DFT results

Crystal  Symmetry  Method  Magnetic moment per formula unit [μB]
NaMgBO3  C2/c  r²SCAN+rVV10  0.00